{"compound": "ordered Cs1.5Rb0.5Te", "space_group": "#115", "method": "DFT-LDA", "enthalpy of formation [eV/atom]": -1.1}
{"compound": "Sr4Se3", "space_group": "#166", "method": "rev-vdW-DF2", "enthalpy of formation [eV/atom]": -1.8}
{"compound": "Ag2SiSe3", "space_group": "#44", "method": "DFT-LDA", "enthalpy of formation [eV/atom]": -0.1}
{"compound": "W4Nb3", "space_group": "#160", "method": "MACE-MPA-0 (machine-learned potential)", "enthalpy of formation [eV/atom]": -0.1}